compound & symmetry & functional & Er–Se nearest-neighbor distance [Å] & Pr–Se nearest-neighbor distance [Å] & K–Se nearest-neighbor distance [Å] \\
\hline
K$_3$PrEr$_2$Se$_6$ & C2/m & r²SCAN+rVV10 & 2.86 & 2.97 & 3.21 \\